Computed values

Q: What does r2SCAN give for tetragonal Sr2Au5Ge [I4mm]?
A: The resistivity times mean free path along worst axis is 50.9 ×10⁻¹⁶ Ω m².

Q: What does r2SCAN give for orthorhombic SrAg2ZnAl [Imm2]?
A: The resistivity times mean free path along worst axis is 22.1 ×10⁻¹⁶ Ω m².

Task: estimate the r2SCAN result for orthorhombic YZn4Si2 [Cmmm].
Answer: resistivity times mean free path along worst axis 22.6 ×10⁻¹⁶ Ω m²

Task: estimate the r2SCAN result for orthorhombic Rh5AgZn6 [Immm].
Answer: resistivity times mean free path along worst axis 14.7 ×10⁻¹⁶ Ω m²

Q: What does r2SCAN give for monoclinic Mn5Fe [C2/m]?
A: The resistivity times mean free path along worst axis is 20.6 ×10⁻¹⁶ Ω m².

Task: estimate the r2SCAN result for tetragonal Y4Mg3Au [P4/mmm].
Answer: resistivity times mean free path along worst axis 21.0 ×10⁻¹⁶ Ω m² and spin polarisation of current -11 %

Task: estimate the r2SCAN result for orthorhombic Ni2IrPd [Pmmm].
Answer: resistivity times mean free path along worst axis 14.4 ×10⁻¹⁶ Ω m²

Q: What does r2SCAN give for tetragonal SrPd2As2 [I4/mmm]?
A: The resistivity times mean free path along worst axis is 17.5 ×10⁻¹⁶ Ω m².

Task: estimate the r²SCAN+rVV10 result for orthorhombic AgCuGe2Te4 [Fmm2].
Answer: resistivity times mean free path along worst axis 152 ×10⁻¹⁶ Ω m²

Task: estimate the r2SCAN result for tetragonal MgNi5Ga4 [P4/mmm].
Answer: resistivity times mean free path along worst axis 11.4 ×10⁻¹⁶ Ω m²

Q: What does r²SCAN+rVV10 give for monoclinic Sr6RhIr [C2/m]?
A: The resistivity times mean free path along worst axis is 42.1 ×10⁻¹⁶ Ω m².

Task: estimate the r2SCAN result for tetragonal Sr2IrZn3Ga4 [P-4m2].
Answer: resistivity times mean free path along worst axis 40.9 ×10⁻¹⁶ Ω m²